Formula, Space group, Case, Functional, Remark, Result
Cu2SO4 (copper(I) sulfate), Fddd, -, r2SCAN+rVV10, -, electron mass (along b) 0.52 m_e; electron mass (along a) 1.3 m_e; electron mass (along c) 1.3 m_e
Zr3NiGe3, C2/m, -, r2SCAN, -, shear modulus 82.1 GPa; Young's modulus 207 GPa; Poisson ratio 0.26; density 7.50 g/cm³; hydrostatic bulk modulus 145 GPa; universal anisotropy index 0.37
Y3CrO6, R-3, temp. 600 K, r2SCAN+U, -, cubic forces at classical thermal displacements percent of harmonic 20; four phonon percent of heat carrying phonons scattering 4; tunnelling percent of conductivity 10
SrPtAu11, P-1, "Ni substitutional on Au (next to 11 Au, 1 Pt and 1 Sr), 1 in every 22 substituted", r2SCAN, -, substitution energy 0.79 eV
LaYPtGa, Amm2, -, r2SCAN, -, states at the Fermi level 0.63 per eV per atom
SnPO3F, P21/c, Pr on Sn's site, HSE06, further charges may be stable; 4f levels left out, transition level above valence band (+1/-1) 3.75 eV; transition level below conduction band (+1/-1) 0.71 eV
LiLaPH, P4/nmm, -, r2SCAN, -, nearest neighbours (La–H) 2.47 Å; nearest neighbours (Li–P) 2.56 Å
Rh2Ti2V2N3, P-3m1, -, r2SCAN, -, bulk modulus 232 GPa